First-principles data

r2SCAN+rVV10 run on Cs3Mn2GeCl9 in Amm2 finished: density = 3.66 g/cm³, energy above competing phases = 14 meV/atom, cohesive energy = 3.55 eV/atom